DFT results

We ran r2SCAN+rVV10 on LaNaSe<sub>4</sub> (P4/nbm, tetragonal) and found that its volume of the conventional unit cell is 307.3 Å³, its number of formula units Z is 2 and its volume per atom is 25.61 Å³.

When Ni2PuO6 (Pnnm) is calculated with r2SCAN+U, the volume of the conventional unit cell is 203.0 Å³ and the number of atoms in the cell is 18.

We ran DFT-r2SCAN on Hf<sub>9</sub>In<sub>2</sub>Ti (P4/mmm, tetragonal) and found that its volume of the conventional unit cell (12 atoms) is 257.4 Å³.

We ran DFT (LDA) on arsenic monosulfide (Fm-3m, cubic) and found that its volume of the conventional unit cell (Z = 4) is 144.2 Å³ and its volume per atom is 18.03 Å³.

When CIn (C2/m, monoclinic) is calculated with DFT-r2SCAN, the volume of the conventional unit cell is 134.4 Å³ and the number of formula units Z is 4.

We ran DFT-r2SCAN on MoTi (Fd-3m, cubic) and found that its volume of the conventional unit cell (Z = 8) is 256.5 Å³.

We ran DFT-r2SCAN on B<sub>2</sub>BaO<sub>7</sub>Sc<sub>2</sub> (R32, rhombohedral) and found that its volume of the conventional unit cell (hexagonal axes) is 637.9 Å³, its number of formula units Z is 3 and its volume per atom is 17.72 Å³.

When AlTaTiW (Imm2, orthorhombic) is calculated with DFT-PBEsol, the volume of the conventional unit cell is 128.6 Å³ and the number of atoms in the cell is 8.

When skippenite (Bi<sub>2</sub>Se<sub>2</sub>Te) is calculated with PET-MAD-S 1.6+D3(BJ) (machine-learned potential), the volume of the conventional unit cell (hexagonal axes, Z = 3) is 460.5 Å³.

When Al2B2P3As (P3m1) is calculated with DFT (LDA), the volume of the conventional unit cell (Z = 1) is 127.1 Å³.

We ran optPBE-vdW on NbRuTaV (Imma, orthorhombic) and found that its volume of the conventional unit cell is 254.2 Å³ and its number of atoms in the cell is 16.

We ran MACE-MPA-0 (machine-learned potential) on NbO<sub>8</sub>Ti<sub>3</sub> (C222, orthorhombic) and found that its volume of the conventional unit cell is 295.8 Å³, its number of atoms in the cell is 24 and its volume per atom is 12.32 Å³.

When Al4HfC4 (P-3m1) is calculated with SevenNet-l3i5 (machine-learned potential), the volume of the conventional unit cell (Z = 2) is 212.9 Å³.

We ran DFT-r2SCAN on Hf<sub>5</sub>S<sub>3</sub>Zr (R3, rhombohedral) and found that its volume of the conventional unit cell (hexagonal axes, Z = 3) is 525.8 Å³ and its volume per atom is 19.47 Å³.

When Sn2Ge6Se3STe4 (Pm) is calculated with DFT-PBEsol, the volume of the conventional unit cell is 397.8 Å³ and the number of atoms in the cell is 16.

When KBeP (P63/mmc) is calculated with DFT (LDA), the volume of the conventional unit cell is 117.8 Å³ and the number of atoms in the cell is 6.

We ran DFT-PBEsol on Ag<sub>2</sub>GeHgSe<sub>2</sub>Te<sub>2</sub> (Fmm2, orthorhombic) and found that its volume of the conventional unit cell is 912.1 Å³, its number of atoms in the cell is 32 and its volume per atom is 28.50 Å³.

We ran DFT-r2SCAN on Zr4AgC2Bi (P-6m2) and found that its volume of the conventional unit cell is 144.8 Å³ and its number of formula units Z is 1.

When HgMg<sub>5</sub>S<sub>2</sub>Se<sub>2</sub>Te<sub>2</sub> (P1, triclinic) is calculated with r2SCAN+D4+SOC, the volume of the conventional unit cell (Z = 1) is 328.4 Å³.

When BiCo<sub>47</sub>Ga<sub>16</sub> (Fmm2, orthorhombic) is calculated with DFT-r2SCAN, the volume of the conventional unit cell (Z = 4) is 2995 Å³.

We ran PET-OMAD-S (machine-learned potential) on CdIr<sub>4</sub> (R-3m, rhombohedral) and found that its volume of the conventional unit cell (hexagonal axes, Z = 3) is 222.0 Å³.

When CaCu<sub>5</sub> (P6/mmm, hexagonal) is calculated with DFT-PBEsol, the volume of the conventional unit cell (Z = 1) is 87.30 Å³.

When N<sub>3</sub>Ti<sub>4</sub> (R-3m, rhombohedral) is calculated with DFT-r2SCAN, the volume of the conventional unit cell (hexagonal axes) is 224.1 Å³ and the number of atoms in the cell is 21.

We ran OFR2 on IrNb<sub>3</sub>Pt<sub>2</sub> (P4/mmm, tetragonal) and found that its volume of the conventional unit cell (Z = 1) is 95.05 Å³ and its volume per atom is 15.84 Å³.

When Ti4MoIr3 (I4/mmm) is calculated with DFT-r2SCAN, the volume of the conventional unit cell is 238.8 Å³ and the number of atoms in the cell is 16.

When ScNb2Al4 (I4/mmm) is calculated with DFT-PBEsol, the volume of the conventional unit cell is 245.5 Å³ and the number of formula units Z is 2.

We ran DFT-r2SCAN on Mg<sub>31</sub>O<sub>40</sub>PbZn<sub>8</sub> (I4/m, tetragonal) and found that its volume of the conventional unit cell (Z = 2) is 1539 Å³.

We ran DFT-PBEsol on N<sub>3</sub>Sc<sub>2</sub>Y (C2/m, monoclinic) and found that its volume of the conventional unit cell is 294.1 Å³ and its number of atoms in the cell is 24.

When B1 sodium chloride is calculated with PET-MAD-S 1.6 (machine-learned potential), the volume of the conventional unit cell (8 atoms) is 175.8 Å³ and the volume per atom is 21.98 Å³.

We ran PET-MAD-S 1.6+D3(BJ) (machine-learned potential) on Hg<sub>2</sub>S<sub>3</sub>SeZn<sub>2</sub> (R3m, rhombohedral) and found that its volume of the conventional unit cell (hexagonal axes) is 555.5 Å³, its number of formula units Z is 3 and its volume per atom is 23.15 Å³.

We ran PBE+D3(BJ) on Cl<sub>2</sub>InP<sub>2</sub>V (Cm, monoclinic) and found that its volume of the conventional unit cell (12 atoms) is 282.9 Å³ and its volume per atom is 23.57 Å³.

When AlAs<sub>3</sub>Ga<sub>2</sub>InSb (Cm, monoclinic) is calculated with HSEsol+SOC, the volume of the conventional unit cell is 399.8 Å³ and the number of atoms in the cell is 16.